Computed values

## matlockite-type barium fluoroiodide [P4/nmm]
HSE06 results
unit-cell volume: 178.6 Å³
number of atoms in the cell: 6

## Mn2SiMoC4 [P3m1]
PBEsol results
unit-cell volume (Z = 1): 86.27 Å³
volume per atom: 10.78 Å³

## Cu2HgO (copper mercury oxide) [I4_1/amd]
r2SCAN results
unit-cell volume: 279.8 Å³
number of formula units Z: 4
volume per atom: 17.49 Å³

## B2PAs [Pm]
PBEsol results
unit-cell volume (Z = 3): 150.9 Å³

## Cu2TlAlSe4 (copper thallium aluminum selenide) [I-42m]
r2SCAN results
unit-cell volume (16 atoms): 377.2 Å³

## Au-Cu compound AuCu [P-6m2]
PET-OMAD-S (machine-learned potential) results
unit-cell volume: 29.04 Å³
number of formula units Z: 1

## ErPdSb (erbium palladium antimonide) [P6_3mc]
r2SCAN+rVV10 results
unit-cell volume (Z = 2): 130.7 Å³
volume per atom: 21.78 Å³

## TiNi2P2 (titanium nickel phosphide) [I4/mmm]
PBEsol results
unit-cell volume (10 atoms): 119.8 Å³
volume per atom: 11.98 Å³

## La-Ni-Al compound LaNiAl [P-6m2]
rev-vdW-DF2 results
unit-cell volume (3 atoms): 65.03 Å³

## PbSi5C6 [P3m1]
GFN1-xTB (tight binding) results
unit-cell volume (12 atoms): 146.0 Å³

## Ba20Ta8O39 (barium tantalum oxide) [C2]
r2SCAN results
unit-cell volume (Z = 2): 2271 Å³

## TiNbGeSi3 [C222]
PET-OMat-S (machine-learned potential) results
unit-cell volume: 358.6 Å³
number of atoms in the cell: 24

## aluminum monotelluride [C2/m]
r2SCAN+rVV10 results
unit-cell volume: 1011 Å³
number of atoms in the cell: 32

## ThGeO4 [I41/amd]
r2SCAN results
unit-cell volume: 346.6 Å³
number of formula units Z: 4

## Fe-Ag-Al compound FeAgAl2 [P4/mmm]
r2SCAN results
unit-cell volume: 443.5 Å³
number of atoms in the cell: 32

## Na3Ge3TaSi2O14 [P1]
r2SCAN results
unit-cell volume: 284.3 Å³
number of formula units Z: 1

## CaTaNbO6 [Cm]
AM05 results
unit-cell volume (18 atoms): 248.4 Å³

## Ti-Pd-Ni-Ga compound TiPdNiGa [F-43m]
r2SCAN results
unit-cell volume (Z = 4): 220.1 Å³

## Ta2NbN3 (tantalum niobium nitride) [P-6m2]
PET-OMAD-S (machine-learned potential) results
unit-cell volume (6 atoms): 63.89 Å³

## Zr2Ni4GaSb (zirconium nickel gallium antimonide) [C2/m]
r2SCAN+rVV10 results
unit-cell volume: 239.6 Å³
number of atoms in the cell: 16
volume per atom: 14.98 Å³

## GaV2O4 (gallium vanadium oxide) [I4_1/amd]
r2SCAN+U results
unit-cell volume: 294.0 Å³
number of atoms in the cell: 28

## Pt-Cu compound Pt7Cu [Fm-3m]
r2SCAN results
unit-cell volume: 476.8 Å³
number of atoms in the cell: 32
volume per atom: 14.90 Å³

## half-Heusler ZrIrAs [F-43m]
r2SCAN results
unit-cell volume: 229.6 Å³
number of formula units Z: 4

## TiOsS2I2 [Imm2]
r2SCAN+rVV10 results
unit-cell volume (24 atoms): 571.7 Å³
volume per atom: 23.82 Å³

## Cu2CdO4 (copper cadmium oxide) [I4_1/a]
r2SCAN+U results
unit-cell volume: 298.5 Å³
number of atoms in the cell: 28

## Ga2AlPAs2 [Imm2]
PBE results
unit-cell volume (12 atoms): 272.2 Å³

## V-Au compound VAu3 [P6_3/mmc]
r2SCAN results
unit-cell volume: 136.6 Å³
number of atoms in the cell: 8

## rock-salt zirconium nitride
LDA results
unit-cell volume (8 atoms): 93.46 Å³

## ZnHg4SSeTe3 [Cm]
r2SCAN results
unit-cell volume: 610.4 Å³
number of formula units Z: 2
volume per atom: 30.52 Å³

## NiAg2Cu4 [Cm]
HSE06 results
unit-cell volume: 187.6 Å³
number of atoms in the cell: 14

## Fe-Rh-Ir compound FeRhIr4 [Pmmm]
r2SCAN results
unit-cell volume (6 atoms): 82.86 Å³
volume per atom: 13.81 Å³

## TiPtSi (titanium platinum silicide) [Pnma]
PBEsol results
unit-cell volume: 174.5 Å³
number of atoms in the cell: 12
volume per atom: 14.54 Å³